Calculated properties

[r2SCAN] monoclinic TiNbAu6 (C2/m, monoclinic): net magnetic moment = 0.00 μB per atom
[r2SCAN] CuW2O6 (P4/mmm): net magnetic moment = 0.00 μB per atom
[r2SCAN] tetragonal K2Ag3F8 (P4/mmm, tetragonal): net magnetic moment = 0.00 μB per atom
[r2SCAN] Sc6GaAl3 (P21/m): net magnetic moment = 0.00 μB per atom
[DD-r2SCANH] tetragonal CsKMnCl4Br2 (I-4m2, tetragonal): net magnetic moment = 0.33 μB per atom
[r2SCAN+U] orthorhombic Mo2O5 (molybdenum(V) oxide) (Pmmn, orthorhombic): net magnetic moment = 0.00 μB per atom
[r2SCAN] rhombohedral Cs2Pa(BO3)2 (R-3m, rhombohedral): net magnetic moment = 0.00 μB per atom
[r2SCAN+U] triclinic Mn8PoO16 (P-1, triclinic): net magnetic moment = 1.04 μB per atom
[r2SCAN] BaIn2O4 (P63): net magnetic moment = 0.00 μB per atom
[r2SCAN] Hf5Zr3N2 (Ibam) (remark: the magnetic order is undecided): net magnetic moment = 0.04 μB per atom
[r2SCAN] tetragonal BaRu2B2 (I4/mmm, tetragonal): net magnetic moment = 0.00 μB per atom
[r2SCAN+rVV10] triclinic TcH3C2O2Cl2 (P-1, triclinic): net magnetic moment = 0.00 μB per atom
[r2SCAN] triclinic Ag2Co(SO4)F3 (P1, triclinic): net magnetic moment = 0.00 μB per atom
[r2SCAN] cubic ZnMnCr4Se8 (F-43m, cubic): net magnetic moment = 1.21 μB per atom
[r2SCAN+U] CuCrO2 (P63/mmc): net magnetic moment = 0.00 μB per atom
[r2SCAN] monoclinic V3Zn4 (P2_1/m, monoclinic): net magnetic moment = 0.01 μB per atom